First-principles data

hexagonal Sr2TeS [P6_3/mmc, hexagonal] by r2SCAN+rVV10 => unit cell volume 256.0 Å³, number of formula units Z 2
orthorhombic CaPtO3 [Cmcm, orthorhombic] by PBEsol, at 300 K with vibrations, on the crystal relaxed again in that => unit cell volume (Z = 4) 228.2 Å³
Cd4Zn2Se2Te3S [P1] by PET-MAD-S 1.6 (machine-learned potential) => unit cell volume (12 atoms) 347.0 Å³
orthorhombic PdSn [Pnma, orthorhombic] by GGA-PBEsol => unit cell volume 151.8 Å³, number of atoms in the cell 8
cubic HfZr3Co4Ni4In4 [P-43m, cubic] by GGA-PBEsol => unit cell volume 238.8 Å³, number of formula units Z 1, volume per atom 14.93 Å³
cubic IrPd7 [Fm-3m, cubic] by mBEEF => unit cell volume (32 atoms) 463.2 Å³, volume per atom 14.48 Å³
monoclinic In3Ga2AlAs6 [Cm, monoclinic] by r²SCAN => unit cell volume 612.7 Å³, number of atoms in the cell 24
trigonal Pb3SSe2 [P-3m1, trigonal] by GGA-PBEsol => unit cell volume 164.1 Å³, number of atoms in the cell 6
TiAuAl [P-6m2] by MACE-MPA-0 (machine-learned potential) => unit cell volume 50.62 Å³, number of formula units Z 1
orthorhombic Sr4Pd4SbAs3 [Imm2, orthorhombic] by GGA-PBEsol => unit cell volume 575.1 Å³, number of formula units Z 2
tetragonal Mg6AgGa [I4/mmm, tetragonal] by SevenNet-0 (machine-learned potential) => unit cell volume (16 atoms) 334.5 Å³, volume per atom 20.90 Å³
trigonal Sc3Cu2Zn [P-3m1, trigonal] by r²SCAN => unit cell volume (12 atoms) 209.6 Å³, volume per atom 17.47 Å³